Computed values

crystal	space group	case	theory	remark	theoretical bandgap [eV]	experiment
ZnPbF6	R-3	(10-10) surface, 7.6 Å film	DFT-HSE06	-	2.28	-
MoSi2-type AlAu2	-	+1% biaxial strain in (001), no Poisson relaxation	HSE12	-	0.00	unstrained AlAu2 (phase not stated): band gap = 0 eV (metallic, no gap)
Hf4CuSnC2	P-6m2	-	DFT-r2SCAN	-	0.00	-
cubic AlP	-	+2% [110] uniaxial strain	DFT-PBEsol	-	1.32	unstrained AlP (zincblende, F-43m): band gap = 2.4 eV (indirect)
PtSnTiSe6	P312	3 GPa	DFT-HSE06	doubtful: the k-points may have missed a band edge, or a crossing of bands	0.39	-
NiAs-type MgSe	-	-	DFT-r2SCAN	-	3.13	MgSe (zinc blende, F-43m): band gap = 4.05 eV (300 K)
Ni2Zr2Si	Immm	-	PBEsol+DMFT	-	0.00	-
MgK2GeSe4	I-42m	-	DFT-HSE06	-	2.91	-
GaIn5P2As4	P4mm	1.5 GPa	DFT-PBEsol	-	0.00	-
CuSnSb	F-43m	-	r2SCAN+D3(BJ)	-	0.00	-
Mg3PtIn	C2/m	-	DFT-r2SCAN	-	0.00	-
Al2GaIn2BAs6	P1	ordered P1 structure with 55% unlike-atom pairs	PBE0	-	1.37	-
zinc-blende BeSe	F-43m	at the r²SCAN equilibrium geometry	HSE06 with spin-orbit coupling	-	3.34	band gap = 4.2 eV
CsCl-type ZnMn	-	-	DFT-HSE06	-	0.00	-
UCs2Cl2F4	C2/m	-	r2SCAN+U	-	2.38	-
MoFeP2	P63/mmc	-	DFT-r2SCAN	-	0.00	-
C6H10S2	P21/c	-	HSE06+D3	-	4.74	-
NiBi2O6	Pnnm	-	DFT-HSE06	-	0.62	-
V3FeS6	R-3	-	DFT-r2SCAN	-	0.00	-
Eu2CuAuBi2	P3m1	-	DFT-HSE06	-	0.00	-
TaHfTlO6	P42nm	-	DFT-r2SCAN	-	2.28	-
C8H6S2	P21/c	+0.75% [001] uniaxial strain	HLE17	-	2.81	-
Hf15CrO32	Cm	-	DFT-HSE06	-	2.62	-
TlGaSSe	P3m1	-	B1WC	-	0.95	-